DFT results

Within HSE06, the (33-1) surface of Mg2ZnTe3 [Cc] (ending in Mg2ZnTe3 over Mg2ZnTe3, from the bulk band edges) is found to have a surface IP of 6.10 eV. Al vacancy in Al2Ge2O7 [C2/c] was studied in HSE06 (remark: further charges may be stable), where its trap level Et − Ev (+/2+) equals 0.83 eV, its trap depth Ec − Et (+/2+) equals 4.79 eV, its trap level Et − Ev (2-/+) equals 2.18 eV, its trap depth Ec − Et (2-/+) equals 3.44 eV, its trap level Et − Ev (3-/2-) equals 3.56 eV and its trap depth Ec − Et (3-/2-) equals 2.06 eV. Sc2InN3 [Immm] (+3% uniaxial strain along [100]) was studied in HSE06, where its calculated minimum direct energy gap equals 2.842 eV. 3R-AgInO2 was studied in r2SCAN + SOC (remark: The undoped crystal's own electrons and holes change the coefficient by 10 μV/K or more up to 10¹⁸ per cm³ at 600 K and up to 10¹⁹ at 900 K, and the second set's often at heavier doping and lower temperature too. Those values, of which some even have their sign reversed, hang on the gap, and on giving electrons and holes the same relaxation time. r2SCAN usually makes a gap too narrow. HSE06 gives these bands a gap of 1.61 eV), where its 600 K intrinsic carrier concentration equals 1.3e+17 cm^-3 and its 900 K intrinsic carrier concentration equals 2.3e+18 cm^-3. Within r2SCAN, orthorhombic Ba4Pd3Ge [Pmm2] is found to have an ε2^inter(0.5 eV) of 22, an ε2^inter(0.75 eV) of 18, an ε2^inter(1 eV) of 16, an ε2^inter(1.25 eV) of 14, an ε2^inter(1.5 eV) of 13 and an ε2^inter(2 eV) of 12. Within r2SCAN with HSE06 band edges, Si vacancy in Sr3Ta6Si4O26 [P-62m] is found to have a trap level Et − Ev (2+/3+) of 1.57 eV, a trap depth Ec − Et (2+/3+) of 3.14 eV, a trap level Et − Ev (0/2+) of 1.79 eV and a trap depth Ec − Et (0/2+) of 2.91 eV. Mg8AuZn2 [Immm] was studied in r2SCAN, where its elastic constant C11 equals 97.2 GPa, its elastic constant C12 equals 45.9 GPa, its elastic constant C13 equals 13.0 GPa, its elastic constant C22 equals 68.3 GPa, its elastic constant C23 equals 53.0 GPa and its elastic constant C33 equals 89.5 GPa. Within r2SCAN, Er2Be2GeO7 [P-421m] is found to have a square root of the per-axis mean-square displacement (MSD) of Er at 0 K of 0.030 Å, a square root of the per-axis mean-square displacement (MSD) of Be at 0 K of 0.056 Å, a square root of the per-axis mean-square displacement (MSD) of Ge at 0 K of 0.033 Å and a square root of the per-axis mean-square displacement (MSD) of O at 0 K of 0.053 Å. Within PBEsol, MnAg9Au2 [P4/mmm] (on the lattice of MnPd9Au2) is found to have a calculated bandgap energy of 0.00 eV. A (001) slab of orthorhombic V7Tc7Ni3Al4B14 [Amm2] (NSP calculation) was studied in r2SCAN, where its surface energy per unit area equals 2.39 J/m2. SmIr3B [Pm-3m] (-1.5% biaxial strain in the (001) plane) was studied in r2SCAN (remark: doubtful: the cells may be in different spin or electronic states, so their differences needn't come from the stated change), where its mean density of states in a window of roughly ±0.2 eV centred on EF equals 1.278 states/eV per atom, its spin polarization near the Fermi level equals 60.85 %, its largest local magnetic moment (spin contribution) equals 5.051 μB and its total energy per atom referenced to zero strain equals -3.619 meV/atom. orthorhombic Cs2Se [Pnma] (300 K) was studied in r2SCAN+rVV10, where its a-axis κph within one 100 nm crystallite equals 0.34 W/m-K, its b-axis lattice thermal conductivity of a single 100 nm grain equals 0.38 W/m-K and its intragrain lattice thermal conductivity along c for a grain size of 100 nm equals 0.41 W/m-K. Within r2SCAN+rVV10, monoclinic C12H16Br2N2Na2O7S2 [C2] is found to have an average Bader charge of Na of 0.90 e, an average Bader charge of C of -0.06 e, an average Bader charge of O of -1.34 e, an average Bader charge of N of -1.29 e, an average Bader charge of H of 0.27 e and an average Bader charge of S of 3.18 e. Within r2SCAN, LiCa2C3H [P4/mbm] is found to have a frequency of the strongest IR mode of 1762 cm⁻¹, an IR intensity of the most intense mode of 3600 km/mol, a total IR intensity of 10842 km/mol and a maximum polar LO phonon wavenumber of 1810 cm⁻¹. tetragonal Ti2CoIr2CuAl2 [P-4m2] was studied in r2SCAN, where its elastic constant C11 equals 342 GPa, its elastic constant C12 equals 94.9 GPa, its elastic constant C13 equals 167 GPa, its elastic constant C33 equals 265 GPa, its elastic constant C44 equals 125 GPa and its elastic constant C66 equals 51.4 GPa. Within r2SCAN+D3(BJ), hexagonal SnSTe [P6_3mc] (uniaxial [1-100] strain of -1%) is found to have a softest optical mode frequency at q = 0 (negative if unstable) of 24.10 cm⁻¹. Within r2SCAN, orthorhombic TcSb2 [Pnnm] (remark: another defect is cheaper) is found to have a lowest formation energy of an AB + BA antisite defect pair of 3.21 eV. Within SevenNet-l3i5 (machine-learned potential), tetragonal MgTaAu2 [P4/mmm] is found to have a softest optical mode frequency at q = 0 (negative if unstable) of 61.60 cm⁻¹. Within r2SCAN with HSE06 band edges, a Li atom occupying a Sr lattice site in orthorhombic ordered Sr2.5Ca0.5AlO4F [Fmm2] (defect on 8d at 0.17, 0, 0.34, under the growth conditions where it forms most easily) (remark: further charges may be stable) is found to have a formation energy with the Fermi level at midgap of -0.43 eV. Within r2SCAN+rVV10, orthorhombic V2O5 [Pnma] is found to have a V rms displacement from equilibrium along a, ⟨u_a²⟩^(1/2), at 298 K of 0.079 Å, a u_rms(V) along b at 298 K of 0.070 Å, a √⟨u_c²⟩ of V at 298 K of 0.096 Å, an O rms displacement from equilibrium along a, ⟨u_a²⟩^(1/2), at 298 K of 0.109 Å, a u_rms(O) along b at 298 K of 0.107 Å and a √⟨u_c²⟩ of O at 298 K of 0.117 Å. monoclinic ordered K0.5Rb0.5EuO2 [P2/m] (1:1 superlattice) was studied in PBEsol, where its ρ_calc equals 5.985 g/cm³, its average nearest-neighbor distance equals 2.469 Å, its unit-cell parameter a equals 6.126 Å, its unit cell dimension b equals 3.537 Å, its lattice parameter c equals 6.631 Å and its β (conventional cell) equals 108.0 deg. Within r2SCAN+rVV10, triclinic IBrCl [P1] is found to have an average volume per atom of 36.2 Å3/atom. Within r2SCAN+rVV10, triclinic BaAu2F12 [P1] is found to have a ⟨V_Bader⟩(Ba) of 23.0 Å3, a ⟨V_Bader⟩(Au) of 11.3 Å3 and a ⟨V_Bader⟩(F) of 14.1 Å3. Within r2SCAN, rhombohedral ScInSeS [R3m] is found to have a Kurtz–Perry effective second-harmonic generation coefficient dKP of 32.2 pm/V, a largest second-harmonic generation d coefficient for all-parallel polarisations of 67.4 pm/V and a Miller δ of 0.044 pm/V. Within r2SCAN, monoclinic Sc5TiP6 [C2/m] is found to have an abs. cross section per particle volume (small sphere in water, 400–700 nm) of 13 μm²/μm³ and an abs. cross section per particle volume (small sphere in water, 700–1350 nm) of 6.2 μm²/μm³. Pb3CdSe4 [I4/mmm] (I4mm order) was studied in HSE06 (remark: doubtful: it includes the strain energy of another functional's geometry), where its configurational energy (P4/mmm ordering taken as zero) equals 4.158 meV/atom. Within HSE06 + SOC, ScIrGe [Pnma] is found to have a Seebeck coefficient S of the undoped material at room temperature of 17 μV/K, a Seebeck coefficient S of the undoped material at 600 K of 22 μV/K and a Seebeck coefficient S of the undoped material at 900 K of 16 μV/K. InGaP2(110) with a MoPt2Si3 overlayer was studied in r2SCAN, where its interfacial energy per unit area (γ_int) equals 0.90 J/m2. Fm-3m Au(110) on Fd-3m ZnGa2O4(110), fit 3 was studied in r2SCAN+rVV10 (remark: this method failed a lab check: work of separation), where its work of interfacial separation equals 0.999 J/m2. Within r2SCAN+rVV10, BiSb3Se6 [P21/m] is found to have a principal EFG component Vzz at the Bi site of 12.7 ×10²¹ V/m², an EFG asymmetry parameter η at the Bi site of 0.66, a magnitude of CQ(Bi) of 129 MHz and a position of the highest-frequency peak in the bismuth NQR spectrum of 20.8 MHz. a-Al0.48La0.23B0.16Si0.13OxNy (N/(N+O) = 0.31) was studied in r2SCAN (remark: a learned potential made the glass), where its zero-frequency dielectric constant equals 12.238. Within HSE12s, a (10-10) slab of hexagonal Nb2Cu3Al [P6_3/mmc] (film thickness 8.5 Å) (remark: doubtful) is found to have a work function Φ of 3.73 eV.